Calculated properties

Formula, Space group, Functional, Result
C10H4Br4N2, Cc, PET-MAD-S 1.6+D3(BJ) (machine-learned potential), unit cell volume 1208 Å³; number of formula units Z 4
chalcopyrite GaAgSe2, "I-42d, #122", hybrid DFT (HSE06), unit cell volume 402.1 Å³; number of formula units Z 4
CoFe5MnGe, "Cm, #8", DFT (PBEsol), unit cell volume (Z = 2) 178.0 Å³
Co2MoTa3, "Fmm2, #42", DFT (r2SCAN), unit cell volume (Z = 4) 358.3 Å³
MgZn5Se4Te2, P31m, hybrid DFT (HSE06), unit cell volume (12 atoms) 306.8 Å³
ZrRhGe, P-62m, DFT (r2SCAN), unit cell volume (Z = 3) 149.7 Å³; volume per atom 16.63 Å³
Cu2AgIr3, "P3m1, #156", DFT (r2SCAN), unit cell volume (6 atoms) 83.85 Å³
InNb, "Pm-3m, #221", DFT (PBEsol), unit cell volume 37.86 Å³; number of formula units Z 1
InZnAsTe, "Cc, #9", r2SCAN+rVV10, unit cell volume 449.9 Å³; number of atoms in the cell 16; volume per atom 28.12 Å³
GaAuZr6, "Pm-3, #200", DFT (PBEsol), unit cell volume (8 atoms) 160.3 Å³
Fe2Nb5VSe20, Pm, r2SCAN+rVV10, unit cell volume 610.7 Å³; number of formula units Z 1; volume per atom 21.81 Å³
Zr7SnO16, P1, DFT (r2SCAN), unit cell volume (24 atoms) 274.6 Å³
Ir2TiMg, "Fm-3m, #225", DFT (PBEsol), unit cell volume (Z = 4) 230.1 Å³
Al4InSb4As, "Cm, #8", DFT (r2SCAN), unit cell volume 580.2 Å³; number of formula units Z 2
LaSrKTeO6, "F-43m, #216", SevenNet-0 (machine-learned potential), unit cell volume (40 atoms) 619.9 Å³; volume per atom 15.50 Å³
Mg3BeS2Te2, "R3m, #160", DFT (PBEsol), unit cell volume (hexagonal axes) 598.5 Å³; number of atoms in the cell 24; volume per atom 24.94 Å³